Computed values

Within WC, InGaAlAs3 (Imm2) is found to have an electron effective mass of 0.04 m_e.
Within GGA-PBE, BaAlGeH (P3m1) (+1% biaxial strain parallel to (0001)) is found to have an electron effective mass of 0.25 m_e.
Within r²SCAN, Zr2N2Se (P63/mmc) is found to have an electron effective mass of 0.43 m_e.
Within r²SCAN, Rb2TlSbBr6 (Fm-3m) is found to have an electron effective mass of 0.31 m_e.
ScInAl2N4 (R3m) was studied in GGA-PBEsol, where its electron effective mass equals 0.56 m_e.
Within r²SCAN, LiBaP (P63/mmc) is found to have an electron effective mass of 0.46 m_e.
InAl2P2As (I-4m2) (lattice parameters set to InAl2P2Sb values) was studied in mBJ, where its electron effective mass equals 0.15 m_e.
GeS2 (I-42d) (lattice parameters set to GeSe2 values) was studied in GGA-PBEsol, where its electron effective mass equals 0.55 m_e.
Within r²SCAN, beta-CuI (P-3m1) is found to have an electron effective mass of 0.29 m_e. As measured, CuI (cubic (Td)) has an electron mass of 0.3 m_e (single crystal).
Mo2SSe3 (P3m1) (uniaxial strain ∥ [0001]: +2.4%) was studied in GFN1-xTB (tight binding) (remark: doubtful: it relaxed to a cell whose proportions differ from the given one's by over 8%), where its electron effective mass equals 0.89 m_e.
Within LDA, GaAl2N3 (I4/mmm) is found to have an electron effective mass of 0.47 m_e.
Within HSE06 with spin-orbit coupling where it matters, Sr2ZnN2 (I4/mmm) is found to have an electron effective mass of 0.38 m_e.
Within r²SCAN, zinc-blende CdS (pressure: 2 GPa) is found to have an electron effective mass of 0.15 m_e. As measured, CdS (wurtzite, P63mc) at ambient pressure has an electron mass of 0.21 m_e (300 K).
SnO2 (P63/mmc) was studied in GGA-PBEsol, where its electron effective mass equals 0.25 m_e. Measurements on SnO2 (P42/mnm) find an electron mass of 0.3 m_e (density-of-states).
Within r²SCAN, TlPb2Ta3O10 (Cmcm) is found to have an electron effective mass of 1.24 m_e.
Sc3YB2N6 (Cm) ((100) in-plane biaxial strain of -3%, no out-of-plane cell relaxation) was studied in r2SCAN+rVV10, where its electron effective mass equals 1.01 m_e.
KBiTi2O6 (P4/mmm) (pressure: 5 GPa) was studied in r²SCAN, where its electron effective mass equals 0.73 m_e.
Sc5Al3N8 (P2/m) (Pm ordering, 54% unlike pairs) was studied in optB88-vdW, where its electron effective mass equals 0.26 m_e.
Within r2SCAN+rVV10, Tl5Se2Br (I4/mcm) is found to have an electron effective mass of 0.24 m_e.
MgZnSi2O6 (C2/c) was studied in r²SCAN, where its electron effective mass equals 0.40 m_e.
KO3Br (R3m) (+1.2% biaxial strain parallel to (0001)) was studied in r²SCAN, where its electron effective mass equals 0.67 m_e.
Within r2SCAN+rVV10, Li2ThN2 (P-3m1) is found to have an electron effective mass of 0.96 m_e.
CsMnBr3 (P63/mmc) was studied in r2SCAN+U+rVV10, where its electron effective mass equals 3.78 m_e.
2H-SnS2 (P-3m1) (+1% biaxial strain in the (0001) plane, other dimensions held) was studied in PBE+D3, where its electron effective mass equals 0.44 m_e.